DFT results

Calculations on rhombohedral BaCaPdGa (#160) with r2SCAN+rVV10 yield a magnetic moment per atom of 0.00 Bohr magnetons per atom. With hybrid DFT (HSE06), we obtain for BaMn3O6 (C2/m) a largest sphere-integrated Mn moment magnitude of 3.35 Bohr magnetons. Calculations on monoclinic BaHfSb2O8 (#12) with SevenNet-0+D3(BJ) (machine-learned potential) yield a softest optical mode frequency at q = 0 (negative if unstable) of -30.37 cm-1. Calculations on orthorhombic Li2TlCrF8 (#65) with r2SCAN with spin–orbit coupling yield a spin magnetization of 0.25 T. With DFT (r2SCAN), we obtain for monoclinic K3Pb(HF2)F6 (#15) a ΔHf of -2.57 eV per atom. Calculations on orthorhombic InB2As2Sb (#44) with HSE12s yield a calculated bandgap of 0.00 eV. Calculations on the Si_B defect in α-NdB3O6 (Wyckoff site 8f, x = 0.23, y = 0.43, z = 0.08) with DD-RSH-CAM (remark: 4f levels left out) yield a transition level ε(1+/1-) measured from the VBM of 6.32 eV and a transition level ε(1+/1-) measured down from the CBM of 3.26 eV. Calculations on tetragonal HfMn2Al5 (#139) with DFT (r2SCAN) yield a 5d orbital population per Hf atom (occupied states) of 3.6, a centre of gravity of the occupied Hf 5d states with respect to the Fermi energy of -2.54 eV, a 3d orbital population per Mn atom (occupied states) of 5.9, a centre of gravity of the occupied Mn 3d states with respect to the Fermi energy of -2.43 eV, a 3p orbital population per Al atom (occupied states) of 2.3 and a centre of gravity of the occupied Al 3p states with respect to the Fermi energy of -3.84 eV. With an optimally tuned hybrid with spin-orbit coupling, we obtain for tetragonal SrLa2Te4 (#122) a calculated bandgap of 1.83 eV. Calculations on tetragonal CeRu2Si2 (#139) with RPBE yield a ΔHf of -0.86 eV per atom. With r2SCAN with spin–orbit coupling, we obtain for monoclinic Ta2PdSe6 (#12) (remark: The undoped crystal's own electrons and holes change the coefficient by 10 μV/K or more up to 10²⁰ per cm³ at 300 K, up to 10²⁰ at 600 K and up to 10²¹ at 900 K, and the second set's often at heavier doping and lower temperature too. Those values, of which some even have their sign reversed, hang on the overlap, and on giving electrons and holes the same relaxation time. r2SCAN can close a real gap) an intrinsic thermopower at 300 K with a scattering rate proportional to the density of states of 15 μV/K, an intrinsic thermopower at 600 K with a scattering rate proportional to the density of states of 34 μV/K and an intrinsic thermopower at 900 K with a scattering rate proportional to the density of states of 36 μV/K. Calculations on Pt12ZnSn3 (P4/mmm) with DFT (r2SCAN) yield a Pt-5d N(EF) per eV per Pt atom of 0.59, a Zn-3d N(EF) per eV per Zn atom of 0.004, a Sn-5s N(EF) per eV per Sn atom of 0.017 and a Sn-5p N(EF) per eV per Sn atom of 0.028. With SevenNet-0 (machine-learned potential), we obtain for Ge3Se5O (P1) a ΔHf of -0.41 eV per atom. Calculations on the F_O defect in valentinite (Sb2O3) (4c (0.25, 0.25, 0.02)) with r2SCAN with HSE06 band edges yield a transition level ε(1+/1-) measured from the VBM of 2.53 eV and a transition level ε(1+/1-) measured down from the CBM of 0.66 eV. Calculations on triclinic InGaV2O8 (#2) ((2+2) SL) with BEEF-vdW yield a calculated bandgap of 2.06 eV. Calculations on B on Si's site in K2Si2O5 (Cc) (site 4a at 0.34 0.48 0.64) with hybrid DFT (HSE06) (remark: further charges may be stable) yield a transition level ε(0/1-) measured from the VBM of 2.20 eV and a transition level ε(0/1-) measured down from the CBM of 3.97 eV.